Simulation summary

rev-vdW-DF2 predicts that iron pyrite (FeS₂) has a magnetic moment per formula unit of 0.00 μB.
DFT (r2SCAN) predicts that K₂AgCoF₆ in Fm-3m, No. 225 (remark: other calculations of this phase find no net moment) has a magnetic moment per formula unit of 3.72 μB.
r²SCAN+U gives FeAlF₅ in Immm, No. 71 a magnetic moment per formula unit of 0.00 μB.
r²SCAN+rVV10 predicts that AgCuF₃ in Pnma, No. 62 has a magnetic moment per formula unit of 0.00 μB.
DFT (r2SCAN) predicts that L21 ScPd₂Al has a magnetic moment per formula unit of 0.00 μB.
DFT (r2SCAN) predicts that Pd₃Pb₂Te₂ in Pmmn, No. 59 has a magnetic moment per formula unit of 0.00 μB.
DFT-PBE gives Cu₄TiS₄ in Cmc2₁, No. 36 a magnetic moment per formula unit of 0.00 μB.
DFT (r2SCAN) gives CaNiAs in I4₁md, No. 109 a magnetic moment per formula unit of 0.00 μB.